Rb2V3O8 (P4bm) | r2SCAN+U | energy gain ΔE of the spin-spiral (SS) state vs. the lowest collinear state 0.0 meV per magnetic atom | relative reduction in the energy cost of a spin twist due to competing magnetic couplings 100 % | angle away from parallel or antiparallel alignment for the spiral's nearest rotating spins 0.00 degrees | turn angle per unit length of the magnetic spiral 0 ° per nm
AlIn7Fe6O21 (P6_3/m, no. 176) | r2SCAN+U | energy gain ΔE of the spin-spiral (SS) state vs. the lowest collinear state 4.6 meV per magnetic atom | turn angle per unit length of the magnetic spiral 273 ° per nm | pitch length of the magnetic spiral 13 Å | angle away from parallel or antiparallel alignment for the spiral's nearest rotating spins 62 degrees